According to DFT-PBEsol, Cd5SSe3Te [R3m] (+2.4% uniaxial strain along [11-20]) (remark: without LO-TO splitting) has a highest optical phonon frequency at Γ of 272 cm^-1. According to r2SCAN+rVV10, BaAgTeSe₃ [P2₁/m] has an electric field gradient V_zz at Ag of 4.52 ×10²¹ V/m², an Ag-site field-gradient asymmetry parameter of 0.47, an electric field gradient V_zz at Ba of 7.18 ×10²¹ V/m², a Ba-site field-gradient asymmetry parameter of 0.41, a Ba quadrupolar coupling constant C_Q (absolute value) of 41.0 MHz and a highest Ba NQR frequency of 21.1 MHz. At the DFT (r2SCAN) level, BaRh3Pb2 [P6/mmm] shows an E_f of -0.31 eV/atom. According to r2SCAN+rVV10 with HSE06 band edges, Y on the Cd site (YCd) in CdSe [P6₃mc] (Wyck. 2a, frac. coords. 0 0 0, most defect-favoring growth limit) has a formation energy in the +1 charge state with the Fermi level at the valence band maximum of -0.50 eV and a formation energy in the 0 charge state with the Fermi level at the valence band maximum of 1.04 eV. At the the study of adsorption in HSE06 (starting from r2SCAN's structures) level, the (11-20) surface of LiTi2Ir3 [P-3m1] shows a HSE06 adsorption energy of H of -1.244 eV. According to DFT-PBEsol, Lu on the Hf site (LuHf) (site 2 of 3) in ordered Hf₀.₇₅Ti₀.₂₅S₂ [P2] (1 out of 6) has a substitutional energy of 0.35 eV. According to r2SCAN+U, LaNiB₃O₇ [Cmme] has a specific heat at constant volume at 298 K of 0.504 J/(g K). According to DFT (r2SCAN), Ca₃Pd₂Au [P4/mmm] has a Fermi-level density of states of 0.34 per eV per atom. According to r2SCAN+U, CeAmV2O8 [I-4m2] has a V–O nearest-neighbor distance of 1.71 angstrom, an Am–O nearest-neighbor distance of 2.41 angstrom and a Ce–O nearest-neighbor distance of 2.41 angstrom. At the r2SCAN+rVV10 level, Ca₄MnS₅ [I4̄] shows a computed band-gap energy of 2.87 eV. According to DFT-PBEsol, Cr₃N [P6₃22] (remark: without LO-TO splitting) has a highest optical phonon frequency at Γ of 703 cm^-1. According to DFT-PBEsol, Sr₃InO [Pm3̄m] has a wavenumber of the lowest-lying optical phonon at the Brillouin zone centre (negative if imaginary) of 82.01 cm^-1 and an electron mean free path (EMFP) at 300 K of 3.033 nm. At the PET-OMAD-S+D3(BJ) (machine-learned potential) level, In4GaAlP6 [P3m1] shows a wavenumber of the lowest-lying optical phonon at the Brillouin zone centre (negative if imaginary) of 34.06 cm^-1, an orientation-averaged phonon thermal conductivity at 300 K of 24.07 W m⁻¹ K⁻¹, a lattice contribution to the thermal conductivity normal to the c axis at 300 K of 26.47 W m⁻¹ K⁻¹, a lattice thermal conductivity parallel to c (300 K) of 19.26 W m⁻¹ K⁻¹ and a κ_l,avg (300 K, no isotope scattering) of 24.30 W m⁻¹ K⁻¹. At the DFT (r2SCAN) level, YNiAl₄Ge₂ [R3̄m] shows a plasma frequency along the a axis of 3.8 eV and a plasma frequency ω_p along c of 2.7 eV. According to RPA+ on HSE06's orbitals, Pᵢ diffusion in HfSiO₄ (zircon-type, net charge +5) (remark: r2SCAN's barrier changed by -0.31 eV from the smaller supercell to the larger, so it may not be converged in the cell's size; In r2SCAN a form with the displaced host atom further from the guest, or the host further rearranged, lies up to 0.6 eV below the lowest compact form; r2SCAN's value in the smaller cell, where this and the later corrections are taken, differs from the larger cell's by 0.31 eV; this method missed its lab check) has a migration energy barrier in the [0 0 1] direction of 1.47 eV. At the DFT (r2SCAN) level, Sr₂YOsO₆ [P2₁/c] (T = 600 K) shows a third- to second-order force ratio F_3/F_2 in percent at classical thermal displacements of 21, a percent 4-phonon contribution to τ⁻¹ of heat-carrying phonons of 16 and a percentage contribution of tunneling to thermal conductivity of 27. At the DFT (r2SCAN) level, Y₂Co₃Ga₉ [Cmcm] shows a net magnetization of 0.00 Bohr magnetons per atom. At the DFT (r2SCAN) level, Ir₅Ni₇ [P3m1] (remark: doubtful) shows a net magnetization of 0.64 Bohr magnetons per atom. At the DFT (r2SCAN) level, ordered BaAuAs₀.₅P₀.₅ [Amm2] shows an atomic volume of 26.7 Å³/atom. At the hybrid DFT (HSE06) level, Zr2PtS2Se4 [P3m1] shows a computed minimum vertical band gap of 1.413 eV. According to r2SCAN+U, VOF₂ [P1] has a convex hull distance ΔE_hull of 31 meV atom⁻¹ and a theoretical density of 3.50 g/cm3. Experimentally, VOF2 (phase not stated) has a density of 3.396 g/cm³ (293 K, pycnometry). According to DFT-PBEsol, a neutral As interstitial in Mo4As3P [Pm] (32-atom cell) has an average DOS within approximately ±0.4 eV of the Fermi level of 0.610 states/eV per atom. According to hybrid DFT (HSE06), the (110) ordered Hg₀.₇₅Zn₀.₂₅S surface [P4̄3m] (top layer S, then 2 Hg, from the bulk band edges) has a surface ionization potential (IP) of 6.35 eV. At the r2SCAN with HSE06 band edges level, Mo at an interstitial site (Moᵢ) in hawleyite (CdS) (remark: further charges may be stable) shows a d_FC (electron capture, initial charge state +3) of 0.54 eV and a spectral width of the emission at T = 300 K (e⁻ capture, initial q = +3) of 0.41 eV. According to DFT (r2SCAN), Ti6Ir5Ga [C2/m] has an atomic volume of 15.0 Å³/atom. At the r2SCAN+rVV10 level, Ca4AuBi2 [R-3m] shows a (ρλ)_max (worst transport axis) of 31.6 ×10⁻¹⁶ Ω m². According to r2SCAN+rVV10, GdMnBr [P3̄m1] has a net magnetization of 0.00 Bohr magnetons per atom. According to DFT (r2SCAN), FeCoAl3 [P4/mmm] has a maximum local magnetic moment of 0.78 μ_B, a net magnetization of 0.00 T, a magnitude of the spin polarisation P at the Fermi energy of 0.00 % and an energy change from FM to the most stable non-FM ordering of -9 meV per magnetic atom. At the MACE-MPA-0 (machine-learned potential) level, ordered HgMn₃S₃.₅Se₀.₅ [P3m1] (remark: not the ground state) shows a wavenumber of the lowest-lying optical phonon at the Brillouin zone centre (negative if imaginary) of 16.30 cm^-1. According to DFT (r2SCAN), MoFe₃Pt₄ [Pmma] has a net magnetization of 0.97 T and a spin polarization of the density of states at the Fermi level of -30 %. At the a dielectric-dependent hybrid + SOC level, the PbSnO₃–BaTiO₃ heterointerface, pseudomorphic on PbSnO₃(001) (remark: this method failed a lab check: barrier for electrons) shows a band offset CBM(second layer) − CBM(first layer) of -0.205 eV. According to DFT-PBEsol, Sc₃Ir₂Cu [P4/mmm] has a wavenumber of the lowest-lying optical phonon at the Brillouin zone centre (negative if imaginary) of 80.37 cm^-1.